[r²SCAN+rVV10] A15 niobium-three-tin: magnetic moment = 0.13 μB/atom
[r2SCAN] cubic Sr3MgO (space group Pm-3m) (remark: the magnetic order is undecided): magnetic moment = 0.07 μB/atom
[r²SCAN+U+rVV10] KTlMn2Cl6 (space group C2/c): magnetic moment = 0.00 μB/atom
[r2SCAN] monoclinic BaEu2F8 (space group C2/m): magnetic moment = 0.00 μB/atom
[r2SCAN] Cu2Pt4SiB2S10 (space group P2221): magnetic moment = 0.00 μB/atom
[PBEsol] wolframite-type manganese(II) molybdate, -1.5% (001) biaxial strain: magnetic moment = 0.83 μB/atom
[r²SCAN+U] trigonal K3Mg2MnF9 (space group P-3m1): magnetic moment = 0.33 μB/atom
[r²SCAN+rVV10] rhombohedral Sc2MnVO6 (space group R3): magnetic moment = 0.60 μB/atom